DFT results

tetragonal La2 Ni1 Pd4 Sb3 (space group P-4m2, #115) by r²SCAN → unit-cell volume 215.9 Å³, number of formula units Z 1
Na2MgTiTe4 (space group P2/m) by r2SCAN+SOC → unit-cell volume (8 atoms) 222.7 Å³
tetragonal Ba2 O4 Ta1 (space group I4/mmm, #139) by r²SCAN → unit-cell volume (Z = 2) 224.5 Å³
rhombohedral C2 K2 O6 Zn1 (space group R-3m, #166) by LDA+U → unit-cell volume (hexagonal axes) 361.0 Å³, number of formula units Z 3, volume per atom 10.94 Å³
Ca3SbBrCl2 (space group P4/mmm) by BEEF-vdW → unit-cell volume 224.7 Å³, number of formula units Z 1, volume per atom 32.10 Å³
tetragonal Na3PS4 (space group P-421c) by r2SCAN+D3 → unit-cell volume (Z = 2) 328.8 Å³
Cu2ZnNiTe4 (space group I-42m) by r2SCAN+rVV10 → unit-cell volume 400.8 Å³, number of formula units Z 2
hexagonal Ba3 Co1 I2 O3 (space group P-6m2, #187) by r2SCAN+U → unit-cell volume 488.9 Å³, number of atoms in the cell 18, volume per atom 27.16 Å³
orthorhombic Lu2 O5 Ru1 (space group P212121, #19) by r²SCAN → unit-cell volume 383.0 Å³, number of formula units Z 4, volume per atom 11.97 Å³
spinel CdAl2O4 by r2SCAN+rVV10 → unit-cell volume (56 atoms) 583.5 Å³
tetragonal P3 Pd9 Sb2 Sr1 (space group P4mm, #99) by r²SCAN → unit-cell volume 256.6 Å³, number of atoms in the cell 15
cubic Nb3Sn by PET-OMAD-S (machine-learned potential) → unit-cell volume 145.4 Å³, number of formula units Z 2
A-type Pr2O3 (space group P-3m1) by PBE → unit-cell volume (Z = 1) 76.48 Å³
rhombohedral Ag1 Co3 Mn4 O12 (space group R-3, #148) by PBE+U → unit-cell volume (hexagonal axes, 60 atoms) 604.2 Å³
monoclinic Ba2 Hf1 O12 Sr2 Zr3 (space group P21/c, #14) by r²SCAN → unit-cell volume 572.8 Å³, number of atoms in the cell 40
trigonal Ge3 S1 Se5 (space group P31m, #157) by rev-vdW-DF2 → unit-cell volume 202.2 Å³, number of formula units Z 1
orthorhombic Hf1 O4 W1 (space group Cmmm, #65) by r2SCAN+rVV10 → unit-cell volume 143.6 Å³, number of formula units Z 2, volume per atom 11.97 Å³
monoclinic Hg4 S3 Te1 (space group Pm, #6) by PBEsol → unit-cell volume 219.8 Å³, number of atoms in the cell 8
Li3Cu3Mn2O10 (space group C2/m) by r2SCAN+U → unit-cell volume (Z = 2) 343.8 Å³
orthorhombic Al3 Ru4 Ti1 (space group Cmcm, #63) by PBEsol (remark: doubtful: it relaxed to a cell whose proportions differ from the given one's by over 8%) → unit-cell volume 430.6 Å³, number of atoms in the cell 32, volume per atom 13.46 Å³
monoclinic Ni1 Pd1 Zn10 (space group C2/m, #12) by HISS → unit-cell volume 330.7 Å³, number of atoms in the cell 24, volume per atom 13.78 Å³
monoclinic Bi1 S3 Sb1 (space group Cm, #8) by PBE+D3(BJ) → unit-cell volume (20 atoms) 484.0 Å³
tetragonal Cs1 I2 Li1 (space group P4/nmm, #129) by PET-OMat-S (machine-learned potential) → unit-cell volume 346.3 Å³, number of atoms in the cell 8
cubic ZnS by PBEsol → unit-cell volume (Z = 4) 153.6 Å³